First-principles data

amorphous Si16As13Se71
functional: a learned potential
density: 3.641 g/cm3
atomic density (N): 31.186 atoms/nm³
mean number of nearest neighbours per atom: 2.450

amorphous Ge27As22Se51
functional: r2SCAN+rVV10
remark: a learned potential made the glass
density: 4.48 g/cm3

Sn2WO4 (space group Pnc2)
functional: r2SCAN+rVV10
density: 7.33 g/cm3
energy above the convex hull of competing phases: 35 meV per atom
cohesive energy per atom: 5.56 eV atom⁻¹
electronic DOS g(E_F): 0.11 per eV per atom

Tc₄Zr₃U (space group Pmmm)
functional: r²SCAN
density: 10.49 g/cm3
energy above the convex hull of competing phases: 9 meV per atom
cohesive energy per atom: 6.33 eV atom⁻¹
electronic DOS g(E_F): 0.66 per eV per atom

Ta₂Te (space group P4/nmm)
functional: vdW-DF3-opt2
density: 12.62 g/cm3
energy above the convex hull of competing phases: -7 meV per atom
electronic DOS g(E_F): 0.81 per eV per atom

ThOs2P2 (space group P3221)
functional: r²SCAN
density: 12.42 g/cm3
energy above the convex hull of competing phases: -36 meV per atom
cohesive energy per atom: 6.71 eV atom⁻¹

amorphous TiO₂–Nb₂O₅ (68.4 mol% TiO₂, 31.6 mol% Nb₂O₅)
functional: r2SCAN+rVV10
remark: a learned potential made the glass
density: 4.319 g/cm3
Young's modulus of elasticity: 98.500 GPa
average number of nearest neighbors per cation: 5.707
mean bond length ⟨d⟩: 1.958 Å
ΔE_form: -3.054 eV atom⁻¹

Ti₃N (space group R3̄c)
functional: LDA
density: 5.01 g/cm3
energy above the convex hull of competing phases: 44 meV per atom
electronic DOS g(E_F): 0.80 per eV per atom